Cr1 Ta11 (#65), at 4 GPa by mBEEF -> density of states within about 0.4 eV of the Fermi energy 1.234 states/eV per atom
Br6 Ti2 Tl1 (#12) by hybrid DFT (HSE06) -> theoretical smallest direct gap 0.81 eV, theoretical band gap including spin-orbit coupling 0.78 eV
cubic SiGe (110) contacted by hexagonal Ti<sub>2</sub>InN (0001) by r2SCAN+rVV10 with HSE06 band edges (remark: this method failed a lab check: a barrier's change between two metals on one substrate) -> n-type SBH 0.58 eV, p-type SBH 0.43 eV
Al1 Ba1 Bi1 Se4 (#11) by r2SCAN+rVV10 -> hole effective mass along b 0.38 m₀, hole effective mass m<sub>h</sub>* at 2° from the (001) normal 2.1 m₀, effective hole mass along a direction 2° from the a axis 4.1 m₀